Pt-Ag-Au compound PtAg14Au (space group Amm2, no. 38) | r2SCAN | energy above hull: 10 meV/atom | cohesive energy: 3.10 eV/atom | states at Fermi level: 0.30 per eV per atom | unenhanced Sommerfeld coefficient: 11.2 mJ/(mol K²) | density: 11.53 g/cm³ | formation energy with spin-orbit coupling: -0.016 eV/atom
Ti-W compound Ti8W (space group I4/mmm, no. 139) | PBEsol+DMFT | electronic heat capacity coefficient γ: 50.895 mJ/(mol K²)
V-Fe-Ni compound V2Fe3Ni4 (space group C2/m, no. 12) | r2SCAN | energy above hull: 61 meV/atom | cohesive energy: 4.77 eV/atom | states at Fermi level: 0.75 per eV per atom | unenhanced Sommerfeld coefficient: 15.93 mJ/(mol K²) | density: 8.10 g/cm³
Ti-Rh-Zn-Sn compound TiRh4Zn2Sn (space group P4/mmm, no. 123) | r2SCAN | energy above hull: 3 meV/atom | cohesive energy: 4.77 eV/atom | states at Fermi level: 0.30 per eV per atom | unenhanced Sommerfeld coefficient: 5.60 mJ/(mol K²) | density: 10.24 g/cm³ | formation energy with spin-orbit coupling: -0.686 eV/atom
UN (space group R-3m) | r2SCAN | energy above hull: 0.0 meV/atom | cohesive energy: 6.64 eV/atom | states at Fermi level: 0.60 per eV per atom | unenhanced Sommerfeld coefficient: 2.84 mJ/(mol K²) | density: 14.14 g/cm³ | formation energy with spin-orbit coupling: -1.557 eV/atom [expt.: UN (Fm-3m): Sommerfeld coefficient = 50 mJ/(mol K²), formation enthalpy = -1.507 eV/atom (298 K); UN (NaCl type, Fm-3m): density = 14.31 g/cm³ (X-ray); UN (cubic, Fm-3m): cohesive energy = 6.68 eV per atom (atomization enthalpy at 298 K, thermochemical cycle)]
rock-salt LaSe (space group Fm-3m) | r2SCAN | superconducting gap: 0.080 meV | London penetration depth: 44 nm | coherence length: 1200 nm | Sommerfeld coefficient with phonon enhancement: 4.7 mJ/(K² mol of formula units) | states of both spins at Fermi level: 0.69 per eV per atom | plasma energy: 5.5 eV [expt.: Sommerfeld coefficient = 4.4 mJ/(mol K²) (NaCl type, separated from specific heat at medium temperatures)]
NaMnSi2O6 clinopyroxene | r²SCAN+U | isochoric heat capacity (50 K): 15 J/(mol K) | isochoric heat capacity (100 K): 58 J/(mol K) | isochoric heat capacity (200 K): 126 J/(mol K) | isochoric heat capacity (298 K): 166 J/(mol K) | isochoric heat capacity (600 K): 219 J/(mol K) | isochoric heat capacity (1000 K): 237 J/(mol K)
Ba2Cu3O5 (barium copper oxide) (space group Immm, no. 71) | r2SCAN | vibrational entropy (50 K): 23 J/(mol K) | vibrational entropy (100 K): 80 J/(mol K) | vibrational entropy (200 K): 187 J/(mol K) | vibrational entropy (298 K): 269 J/(mol K) | vibrational entropy (600 K): 431 J/(mol K) | vibrational entropy (1000 K): 555 J/(mol K)
Pu-Pt compound PuPt (space group Cmcm, no. 63) | r2SCAN | energy above hull: 0.0 meV/atom | cohesive energy: 5.52 eV/atom | states at Fermi level: 0.85 per eV per atom | unenhanced Sommerfeld coefficient: 4.02 mJ/(mol K²) | density: 15.74 g/cm³ | formation energy with spin-orbit coupling: -1.016 eV/atom
Ta-Pd compound TaPd (space group P4/mmm, no. 123) | r2SCAN | entropy at 298.15 K: 75.10 J/(mol K)
Zn4SeS3 (space group P-43m, no. 215) | r2SCAN | vibrational entropy (50 K): 26.4 J/(mol K) | vibrational entropy (100 K): 80.8 J/(mol K) | vibrational entropy (200 K): 177.6 J/(mol K) | vibrational entropy (298 K): 247.2 J/(mol K) | vibrational entropy (600 K): 380.0 J/(mol K) | vibrational entropy (1000 K): 480.8 J/(mol K)
Ti-Ru-Rh compound Ti6RuRh5 (space group Immm, no. 71) | r2SCAN | energy above hull: 36 meV/atom | cohesive energy: 5.92 eV/atom | states at Fermi level: 0.84 per eV per atom | unenhanced Sommerfeld coefficient: 23.9 mJ/(mol K²) | density: 8.49 g/cm³
InZrTe2 (indium zirconium telluride) (space group R3m, no. 160) | r²SCAN+rVV10 | energy above hull: 72 meV/atom | cohesive energy: 4.13 eV/atom | states at Fermi level: 0.59 per eV per atom | unenhanced Sommerfeld coefficient: 5.52 mJ/(mol K²) | density: 6.57 g/cm³ | formation energy with spin-orbit coupling: -0.716 eV/atom
La-Rh-Zn compound LaRh2Zn3 (space group P6/mmm, no. 191) | PBEsol+DMFT | electronic heat capacity coefficient γ: 8.268 mJ/(mol K²)
Pd8Sb2As (space group C2/m, no. 12) | r2SCAN | energy above hull: 26 meV/atom | cohesive energy: 4.11 eV/atom | states at Fermi level: 0.30 per eV per atom | unenhanced Sommerfeld coefficient: 7.8 mJ/(mol K²) | density: 10.72 g/cm³ | formation energy with spin-orbit coupling: -0.393 eV/atom
Fe-Pd-Au compound FePd4Au3 (space group P4/mmm, no. 123) | r2SCAN | energy above hull: 10 meV/atom | cohesive energy: 4.05 eV/atom | states at Fermi level: 0.48 per eV per atom | unenhanced Sommerfeld coefficient: 9.04 mJ/(mol K²) | density: 14.24 g/cm³ | formation energy with spin-orbit coupling: -0.134 eV/atom
VPt5P (vanadium platinum phosphide) (space group P4/mmm, no. 123) | r2SCAN | energy above hull: 0.0 meV/atom | cohesive energy: 5.74 eV/atom | states at Fermi level: 0.42 per eV per atom | unenhanced Sommerfeld coefficient: 7.00 mJ/(mol K²) | density: 16.63 g/cm³ | formation energy with spin-orbit coupling: -0.493 eV/atom
Sc-Mo-Ru compound Sc5MoRu6 (space group Immm, no. 71) | r2SCAN | energy above hull: 0.0 meV/atom | cohesive energy: 5.83 eV/atom | states at Fermi level: 0.45 per eV per atom | unenhanced Sommerfeld coefficient: 12.7 mJ/(mol K²) | density: 8.03 g/cm³
CrPSe4 (space group C2/m) | r²SCAN+rVV10 | vibrational entropy (50 K): 24.6 J/(mol K) | vibrational entropy (100 K): 70.2 J/(mol K) | vibrational entropy (200 K): 144.0 J/(mol K) | vibrational entropy (298 K): 196.2 J/(mol K) | vibrational entropy (600 K): 295.2 J/(mol K) | vibrational entropy (1000 K): 370.8 J/(mol K)
Mg4Se3S (space group R3m, no. 160) | r²SCAN+rVV10 | isochoric heat capacity (50 K): 50.4 J/(mol K) | isochoric heat capacity (100 K): 104.8 J/(mol K) | isochoric heat capacity (200 K): 162.4 J/(mol K) | isochoric heat capacity (298 K): 180.8 J/(mol K) | isochoric heat capacity (600 K): 194.4 J/(mol K) | isochoric heat capacity (1000 K): 197.6 J/(mol K)
Mn-Fe-Ir compound Mn3FeIr4 (space group Pmmm, no. 47) | r2SCAN | energy above hull: 30 meV/atom | cohesive energy: 5.73 eV/atom | states at Fermi level: 0.66 per eV per atom | unenhanced Sommerfeld coefficient: 12.40 mJ/(mol K²) | density: 15.2 g/cm³ | formation energy with spin-orbit coupling: -0.375 eV/atom
IrAl7 (space group Cmmm) | PBEsol | lowest optical phonon at the zone centre (negative if imaginary): 96.86 cm⁻¹ | mean linear thermal expansion coefficient at 300 K: 16.21 10⁻⁶/K | mean Grüneisen parameter at 300 K: 2.335 | heat capacity at constant pressure at 300 K: 187.44 J/(mol K) | entropy at 298.15 K: 219.76 J/(mol K)
La3PtCu (space group P-1) | r2SCAN | energy above hull: 81 meV/atom | cohesive energy: 4.82 eV/atom | states at Fermi level: 0.75 per eV per atom | unenhanced Sommerfeld coefficient: 8.80 mJ/(mol K²) | density: 7.71 g/cm³ | formation energy with spin-orbit coupling: -0.532 eV/atom
amorphous Fe52P22Co18B8 | r2SCAN (remark: a learned potential made the glass) | vibrational entropy at 300 K: 3.20 k_B per atom | zero-point energy: 44.9 meV/atom